We ran r2SCAN+rVV10, harmonic, at constant volume on LiAlP₂S₆ (space group #149) (element: Li) and found that its harmonic heat capacity C_V at 298 K (r2SCAN) is 209 J/(mol K).